DFT results

DFT (r2SCAN) run on Mg8Sn (Cmcm) finished: magnetic moment = 0.00 μB/formula unit
hybrid DFT (HSE06) run on triclinic SrMo2O5(SeO3)2 (#2) finished: M_tot = 0.00 μB per formula unit
r2SCAN+rVV10 run on trigonal GaTa4Se9 (#156) finished: total magnetic moment per formula unit = 0.00 μB
RPBE run on Co5Zn8 (I-43m) (remark: other calculations of this phase find no net moment) finished: magnetic moment = 6.06 μB/formula unit
SCAN run on rhombohedral Sc2O3 (#167) finished: magnetic moment per formula unit = 0.00 μB
DFT (r2SCAN) run on MnNi4In (P63mc) finished: total spin moment per formula unit = 5.87 μB
r2SCAN+rVV10 run on tetragonal LiAgBeSiTe4 (#82) finished: total spin moment = 0.00 μB/formula unit
r2SCAN+U run on GdFeO3-type BiMnO3 finished: M_tot = 4.0 μB per formula unit
DFT (r2SCAN) run on orthorhombic MnS2 (#58) finished: total magnetic moment = 0.00 μB/formula unit
r2SCAN+rVV10 run on In2ZrBr6 (I4/m) finished: total magnetic moment = 0.00 μB per formula unit
hybrid DFT (HSE06) run on rhombohedral Ba3MoO6 (#148) finished: magnetic moment = 0.00 μB/formula unit
DFT (r2SCAN) run on monoclinic Na23Ag(CN2)12 (#8) finished: net magnetic moment = 0.00 μB per formula unit
rMS-RPBEl run on rhombohedral Rh4Ni (#166) finished: net moment per formula unit = 0.90 μB
DFT (r2SCAN) run on kappa-phase Zr9Re4B finished: total magnetic moment per formula unit = 0.00 μB
DFT (r2SCAN) run on cubic BaPaTaO6 (#216) finished: total magnetic moment = 0.00 μB per formula unit
DFT (PBEsol) run on K2AgFeH6 (P4/mmm) (remark: another spin order may be lower) finished: net moment = 2.17 μB/formula unit